First-principles data

[HSE06 + spin-orbit coupling] interface of In0.3125Al0.6875As with In0.3125Ga0.6875As (substrate: InP(001)): electron barrier from the first layer into the second = -0.764 eV, hole barrier from the first layer into the second = -0.356 eV, calculated first layer's gap = 1.709 eV, calculated second layer's gap = 0.589 eV
[HSE06 + spin-orbit coupling] interface of AlAs0.875Sb0.125 with InAs (substrate: InP(110)): electron barrier from the first layer into the second = -0.859 eV, hole barrier from the first layer into the second = -0.415 eV, calculated first layer's gap = 1.65 eV, calculated second layer's gap = 0.375 eV
[HSE06 + spin-orbit coupling] interface of AlSb with In0.25Al0.75Sb (substrate: GaSb(001)): electron barrier from the first layer into the second = -0.002 eV, hole barrier from the first layer into the second = -0.191 eV, calculated first layer's gap = 1.456 eV, calculated second layer's gap = 1.262 eV
[HSE06 + spin-orbit coupling] interface of GaAs0.4375Sb0.5625 with Al0.4375Ga0.5625As0.5Sb0.5 (substrate: InAs(001)): electron barrier from the first layer into the second = 0.409 eV, hole barrier from the first layer into the second = 0.250 eV, calculated first layer's gap = 0.287 eV, calculated second layer's gap = 0.947 eV